When electrons in K2SnO2 (space group P212121) is calculated with r²SCAN + spin-orbit coupling, the maximum PF/τ at 300 K is 9.8 ×10¹⁰ W/(m K² s), the maximum PF/τ at 600 K is 19 ×10¹⁰ W/(m K² s) and the maximum PF/τ at 900 K is 23 ×10¹⁰ W/(m K² s). We ran r2SCAN on InB2P2As (space group P3m1) and found that its calculated VBM–CBM gap is 0.00 eV. We ran r2SCAN on CaMg7Al5 (space group Imm2) and found that its CIELAB lightness L* is 92, its redness (a*) is 0.00, its b* coordinate in CIELAB colour space is 0.00 and its C*_ab is 0.00. We ran r2SCAN on TaAuAl2 (space group P4/mmm) and found that its elastic modulus c11 is 258 GPa, its elastic modulus c12 is 138 GPa, its elastic modulus c13 is 110 GPa, its elastic modulus c33 is 238 GPa, its elastic modulus c44 is 73.1 GPa and its elastic modulus c66 is 107 GPa. When ErH2(BH4) (space group Ibam) is calculated with r²SCAN+rVV10 (remark: 4f moments left out), the net magnetic moment μ is 0.00 Bohr magnetons per atom. We ran PBEsol+DMFT on HfWMn4 (space group F-43m) and found that its long-time d-shell moment in the paramagnet (maximum over sites) is 0.674 μB, its instantaneous d-shell moment (maximum over sites) is 2.114 μB and its QP mass enhancement is 1.618. When K3PmTb2Te6 (space group C2/m) is calculated with r²SCAN+rVV10, the d_NN(Tb–Te) is 3.10 Å, the d_NN(Pm–Te) is 3.15 Å and the d_NN(K–Te) is 3.45 Å. When Fd-3m C(100) on P63/mmc Na3P(0001), fit 3 is calculated with r²SCAN+rVV10, the work of separation W_sep is 0.472 J m⁻², the minimum atom–atom distance between film and substrate is 2.63 Å and the interfacial dipole energy is 1.79 eV.